Simulation summary

Se₂SmTl (space group R-3m) by r²SCAN+rVV10 -> unit cell volume (hexagonal axes, 12 atoms) 356.8 Å³, volume per atom 29.73 Å³
PtS₄Sn (space group C2/m) by LDA -> unit cell volume (Z = 2) 235.9 Å³